Calculated properties

MnNb (Pm-3m)
functional: PBEsol+DMFT
electronic heat capacity coefficient γ: 1.908 mJ/(mol K²)

TiPdAu (I4mm), uniaxial [110] strain of -3%
functional: PBEsol+DMFT
electronic heat capacity coefficient γ: 4.056 mJ/(mol K²)

RuIn2 (P4/mmm)
functional: PBEsol+DMFT
electronic heat capacity coefficient γ: 3.471 mJ/(mol K²)

YTiB4 (P6/mmm)
functional: PBEsol+DMFT
electronic heat capacity coefficient γ: 3.840 mJ/(mol K²)

CoNiC2 (Pm)
functional: PBEsol+DMFT
electronic heat capacity coefficient γ: 9.180 mJ/(mol K²)

CrCo3 (Pm-3m), (111) surface, 4.0 Å film
functional: PBEsol+DMFT
electronic heat capacity coefficient γ: 35.604 mJ/(mol K²)

Ti3MoCN3 (Pmm2)
functional: PBEsol+DMFT
electronic heat capacity coefficient γ: 9.184 mJ/(mol K²)

Ni5Sn (C2/m)
functional: PBEsol+DMFT
electronic heat capacity coefficient γ: 23.532 mJ/(mol K²)